Simulation summary

formula & symmetry & functional & remark & formation energy from the elements [eV per atom] & experiment \\
\hline
Y4IrAg3 & R-3m & r2SCAN meta-GGA & - & -0.49 & - \\
tetragonal Cu3MoO3 & I4/mmm & r2SCAN meta-GGA & - & -1.04 & - \\
KH3Se2O6 & Pbcn & r2SCAN+rVV10 & - & -1.13 & formation enthalpy -1329.1 kJ/mol (polycrystal, 298.15 K, solution calorimetry) \\
SrCu2Se2 & C2/c & GGA-PBEsol & - & -0.79 & - \\
tetragonal BaTi2Nb2O6 & P4/mmm & r2SCAN+U & - & -2.87 & - \\
trigonal CsGa(SeO4)2 & P-3 & r2SCAN meta-GGA & - & -1.24 & - \\
monoclinic CeAs5 & P21/m & PBEsol+D4 & doubtful: it includes the strain energy of another functional's geometry & -0.41 & - \\
tetragonal Ca2LiGe3Al4 & P-4m2 & mBEEF & - & -0.26 & - \\
orthorhombic Zr3Ru & Immm & r2SCAN meta-GGA & - & -0.32 & - \\
Nb2SiTe4 & P-1 & r2SCAN+rVV10 & - & -0.57 & - \\
triclinic Sc10FeRu & P-1 & r2SCAN meta-GGA & doubtful: it includes the strain energy of another functional's geometry & -0.09 & - \\
orthorhombic Hf2PtPd & Cmmm & TM & - & -0.76 & - \\
orthorhombic In2Ga3BN6 & Pmm2 & r2SCAN meta-GGA & - & -0.29 & - \\
RbNa3Cu2As2 & Pm & r2SCAN meta-GGA & - & -0.41 & - \\
C14H14Cl2N2OHg & P-1 & r2SCAN+D4 & doubtful: it includes the strain energy of another functional's geometry & -0.18 & - \\
tetragonal Ag12Au3Ga & P4/mmm & r2SCAN meta-GGA & - & -0.04 & - \\
tetragonal Cu4ZrTe4 & I-42m & r2SCAN meta-GGA & - & -0.39 & - \\
trigonal SnMg5Se4Te2 & P3m1 & vdW-DF3-opt1 & doubtful: it includes the strain energy of another functional's geometry & -0.94 & - \\
monoclinic Ni4RhCu3 & P2/c & r2SCAN meta-GGA & - & 0.05 & - \\
Nb4Mn8AlSn3 & Pm-3m & r2SCAN+rVV10 & - & -0.17 & - \\
tetragonal CsLiZnS2 & I-4m2 & r2SCAN+rVV10 & - & -1.36 & - \\
cubic Tl4PbPu3O12 & Im-3m & r2SCAN+U & - & -1.96 & - \\
trigonal W2CoNi2Si4 & P3m1 & SevenNet-l3i5 (machine-learned potential) & doubtful: it relaxed to a cell whose proportions differ from the given one's by over 8% & -0.15 & - \\
tetragonal NbW2Re4 & I4mm & GGA-PBEsol & - & 0.09 & - \\